DFT results

| Formula | Symmetry | Functional | Energy above hull [meV/atom] | Cohesive energy [eV/atom] | States at Fermi level [per eV per atom] | Unenhanced Sommerfeld coefficient [mJ/(mol K²)] | Density [g/cm³] | Formation energy with spin-orbit coupling [eV/atom] |
|---|---|---|---|---|---|---|---|---|
| La2ScAu3Ga4 | P-4m2 | r2SCAN | 76 | 4.11 | 0.53 | 12.4 | 9.24 | -0.781 |